* In4Al3Sb7 (Cm): r²SCAN+SOC calculated widest band gap in the vicinity of the Fermi level 0.410 eV, calculated HOMO-LUMO energy gap ΔEHL 0.410 eV
* ordered Sn0.25Si0.25Ge0.5 (P-4m2), B dopant on a Si site (B_{Si}) (site 2 of 2), 1 in 6: DFT-HSE06 calculated widest band gap in the vicinity of the Fermi level 0.219 eV, calculated HOMO-LUMO energy gap ΔEHL 0.000 eV